Calculations on Ru3WNbTi (P4mm, #99) with PBEsol yield a calculated electronic band gap of 0.0 eV.
Calculations on CdCu2Tl3F9 (P-3m1, #164) with HSE06 yield a calculated electronic band gap of 3.2 eV.
With r²SCAN, we obtain for CoAg2Sr2O2S2 (I4/mmm, #139) a calculated electronic band gap of 0.0 eV.
Calculations on ZnAu2AgBa (I-4m2, #119) with r²SCAN yield a calculated electronic band gap of 0.0 eV.